First-principles data

Formula	Symmetry	System	Functional	Remark	Formation energy with the Fermi level at midgap [eV]
monoclinic hafnium(IV) nitride (Hf3N4)	C2/m	Hf self-interstitial (Hf_i), at the allowed chemical potentials that minimize its formation energy	r2SCAN with HSE06 band edges	further charges may be stable	-2.48